Calculated properties

crystal  space group  theory  result
La2W4SiGe3C2  I4mm, no. 107  mBEEF  cell volume V 394.6 Å³; number of atoms in the cell 24
Na2CoH5  P4/mmm, no. 123  r2SCAN  unit-cell volume 81.76 Å³; number of formula units Z 1; volume per atom 10.22 Å³